DFT results

Q: What does DFT-r2SCAN give for the (010) surface of CuSeO3 (P-1) (outermost layer O, subsurface O and Cu, from the bulk band edges)?
A: The surface electron affinity (EA) is 5.31 eV.

Q: What does DFT-r2SCAN give for HfZrO4 (P-4m2)?
A: The mh* (Fröhlich model) is 1.8 m0 and the Frohlich mass (electron) is 1.0 m0.